Crystal & Symmetry & Functional & Result \\
\hline
Hg₂Pb₄Se₄TeS & Cm & HSE06 & unit cell volume (24 atoms) 824.2 Å³; volume per atom 34.34 Å³ \\
rock salt silver chloride & - & LDA & unit cell volume 153.5 Å³; number of atoms in the cell 8 \\
RhOF & Pnma & r2SCAN & unit cell volume (12 atoms) 136.0 Å³ \\
BaSeS & Cmcm & rev-vdW-DF2 & unit cell volume 371.2 Å³; number of formula units Z 4; volume per atom 30.93 Å³ \\
AlGaSb₂ & R3m & PBEsol & unit cell volume (hexagonal axes, 24 atoms) 695.0 Å³; volume per atom 28.96 Å³ \\
GeTeO₄ & Cmmm & PBEsol & unit cell volume (12 atoms) 142.7 Å³ \\
YMoO3 & Pnma & r²SCANh & unit cell volume (20 atoms) 242.4 Å³; volume per atom 12.12 Å³ \\
half-Heusler hafnium nickel tin & F4̄3m & r2SCAN & unit cell volume (12 atoms) 224.4 Å³ \\
Mg₅Se₄Te & Imm2 & PBEsol & unit cell volume 549.1 Å³; number of formula units Z 2 \\
PdGeTeO₆ & P312 & HSE06 & unit cell volume 102.8 Å³; number of atoms in the cell 9 \\
scandium monoxide & R3̄m & r²SCAN+D3(BJ)-ATM & unit cell volume (hexagonal axes, Z = 6) 169.3 Å³; volume per atom 14.11 Å³ \\
Cu₂Mg₂Ca & I4/mmm & PET-MAD-S 1.6 (machine-learned potential) & unit cell volume 204.5 Å³; number of atoms in the cell 10 \\
Ni₂Co₂Fe₃Mn & C222 & PET-OMat-S (machine-learned potential) & unit cell volume 179.9 Å³; number of formula units Z 2 \\
GaZn₂LiO₄ & I4̄2m & PBEsol & unit cell volume (16 atoms) 181.1 Å³; volume per atom 11.32 Å³ \\
Al₃CuP₂S₂ & P4̄m2 & HSE06 & unit cell volume 156.7 Å³; number of atoms in the cell 8; volume per atom 19.59 Å³ \\
Zn₃Cd₃S₅Se & P3m1 & Stillinger-Weber (force field) & unit cell volume (12 atoms) 272.2 Å³ \\
CoCu₂Sc & P4/mmm & PBEsol & unit cell volume 51.30 Å³; number of formula units Z 1 \\
CuGeF₆ & P3 & SevenNet-0 (machine-learned potential) & unit cell volume (Z = 3) 306.9 Å³ \\
NiCs₃O₃ & P1̄ & r²SCAN+U & unit cell volume (Z = 2) 339.2 Å³ \\
ZnPtLa & P6̄m2 & LAK & unit cell volume 70.83 Å³; number of formula units Z 1; volume per atom 23.61 Å³ \\
CoPt3Fe4 & C2/m & SevenNet-l3i5 (machine-learned potential) & unit cell volume (Z = 2) 214.6 Å³; volume per atom 13.41 Å³ \\
Ta₂CeB₆ & Immm & PBE & unit cell volume 200.0 Å³; number of formula units Z 2 \\
CuAsSeTe & R3̄m & rev-vdW-DF2 & unit cell volume (hexagonal axes, Z = 6) 554.7 Å³ \\
NiCoAs & P4/nmm & MACE-MPA-0 (machine-learned potential) & unit cell volume 75.02 Å³; number of atoms in the cell 6 \\
GaInY₂O₆ & P3̄m1 & vdW-DF-C09 & unit cell volume (10 atoms) 141.6 Å³ \\
InZn₂Rh₄Ti & P4/mmm & r2SCAN & unit cell volume (8 atoms) 114.8 Å³; volume per atom 14.35 Å³ \\
BiNb₂K₃O₉ & P3̄m1 & MACE-MPA-0 (machine-learned potential) & unit cell volume 210.8 Å³; number of atoms in the cell 15; volume per atom 14.05 Å³ \\
monoclinic zirconium dioxide & - & rigid-ion Morse (force field) & unit cell volume 141.6 Å³; number of formula units Z 4 \\
delafossite CuInO₂ & - & PET-OMat-S (machine-learned potential) & unit cell volume (hexagonal axes, Z = 3) 170.9 Å³; volume per atom 14.24 Å³ \\
Zn₂Cd₄SSe₅ & P1 & PBE & unit cell volume (Z = 1) 323.7 Å³ \\
Nb₁₂PbSe₁₆ & P1̄ & r²SCAN+rVV10 & unit cell volume (Z = 1) 605.8 Å³ \\
bismuth selenobromide & P6₃mc & PET-OMAD-S+D3(BJ) (machine-learned potential) & unit cell volume (6 atoms) 173.4 Å³ \\